Simulation summary

Q: What does PBE give for Fe2Co7Ni [P3m1] (remark: another spin order may be lower)?
A: The magnetic moment is 16.77 μB/formula unit.